DFT results

PBE+U predicts that Na$_5$FeF$_8$ (space group R-3m) has a cell volume V (hexagonal axes, 42 atoms) of 625.0 Å³ and a volume per atom of 14.88 Å³.
TM gives Mg$_4$Au$_4$Cd$_3$Ga (space group P-43m) a cell volume V of 255.4 Å³, a number of formula units Z of 1 and a volume per atom of 21.29 Å³.
OFR2 gives CdAsO$_2$Cl (space group P2$_1$/m) a cell volume V of 167.3 Å³ and a number of formula units Z of 2.
PBEsol+D3(BJ) gives hexagonal zinc telluride (space group P6$_3$mc) a cell volume V of 111.3 Å³ and a number of formula units Z of 2.
DFT-PBEsol gives MgV$_2$S$_4$ (space group Fd-3m) a cell volume V of 1037 Å³ and a number of formula units Z of 8.
r2SCAN-L predicts that HfGe (space group Fm-3m) has a cell volume V of 159.1 Å³ and a number of atoms in the cell of 8.
DFT-r2SCAN predicts that KPO2F2 (space group P-4) has a cell volume V of 182.3 Å³ and a number of formula units Z of 2.
DFT-HSE06 predicts that Sr$_{10}$O(PO$_4$)$_6$ (space group P-6) has a cell volume V (Z = 1) of 608.4 Å³ and a volume per atom of 14.84 Å³.